Simulation summary

Q: What does r2SCAN+rVV10 give for AgHg3InTeS4 in #1?
A: The cell volume (10 atoms) is 265.8 Å³.

Q: What does r2SCAN meta-GGA give for Ba3InGaGe2 in #44?
A: The unit-cell volume is 461.3 Å³ and the number of formula units Z is 2.

Task: estimate the HSE06 hybrid DFT result for InGaPAs in P3m1.
Answer: volume of the unit cell 292.0 Å³, number of atoms in the cell 12 and volume per atom 24.33 Å³

Q: What does optB86b-vdW give for Hf2TaN2 in R-3m?
A: The unit-cell volume (hexagonal axes) is 200.2 Å³ and the number of formula units Z is 3.

Task: estimate the SevenNet-l3i5 (machine-learned potential) result for Pd3Se2 in #155.
Answer: unit cell volume (hexagonal axes) 295.9 Å³ and number of atoms in the cell 15

Q: What does DFT-LDA give for SnGeSe2 in #11?
A: The unit cell volume is 190.6 Å³ and the number of formula units Z is 2.

Task: estimate the GGA-PBEsol result for Li7VO6 in #146.
Answer: volume of the unit cell (hexagonal axes) 358.3 Å³ and number of atoms in the cell 42

Task: estimate the MACE-MPA-0 (machine-learned potential) result for Rb2K2Mg2SnSi in Amm2.
Answer: cell volume V 625.3 Å³ and number of formula units Z 2

Q: What does GGA-PBEsol give for Mn3Cr5Co in Imm2?
A: The unit cell volume (Z = 2) is 195.5 Å³.

Task: estimate the r2SCAN meta-GGA result for Na2LiSn3 in I41/amd.
Answer: volume of the unit cell 593.5 Å³ and number of atoms in the cell 24

Task: estimate the PET-OMat-S (machine-learned potential) result for In4B2N4AsP in #8.
Answer: volume of the conventional unit cell (24 atoms) 357.2 Å³ and volume per atom 14.88 Å³

Task: estimate the MACE-MPA-0 (machine-learned potential) result for Nb in Im-3m.
Answer: volume of the unit cell 36.49 Å³ and number of atoms in the cell 2